Compound	Space group	Functional	Result
GaGe2Sb	No. 122	r²SCAN	cell volume (16 atoms) 416.4 Å³
AgAsBe	No. 194	AM05	conventional cell volume 96.32 Å³; number of formula units Z 2
boron monophosphide (BP)	No. 194	GGA-PBEsol	unit cell volume (Z = 2) 40.49 Å³
MgCuGa	P4/nmm	r²SCAN	volume of the conventional unit cell (Z = 2) 99.42 Å³